Simulation summary

[PBEsol] Co2Pd3 in R-3m, (10-11) facet, 6.9 Å thick film: work function = 4.93 eV
[r2SCAN] H-phase Ti2AlN, (10-10) facet, top layer 2 N, then Ti2Al: work function = 4.76 eV
[HSE06] ordered Pt2Ge0.2Si0.8 in C2/m, (100) facet, 10.2 Å thick film: work function = 5.36 eV
[r2SCAN] TbGa3 in P63/mmc, (10-11) facet: work function = 4.15 eV
[r2SCAN] TiO in P-62m, (11-20) facet, top layer 3 Ti, then O: work function = 3.94 eV; vs lab value: TiO (phase not stated): work function = 4.7 eV (photoemission spectroscopy)
[r2SCAN] YFe4Ge2 in P42/mnm, (100) facet, top layer Ge, then Fe: work function = 4.57 eV
[vdW-DF-cx] MgPtAs in F-43m, (110) facet, 8.6 Å thick film: work function = 4.26 eV
[r2SCAN] ScPd2Pb in Fm-3m, (111) facet: work function = 4.48 eV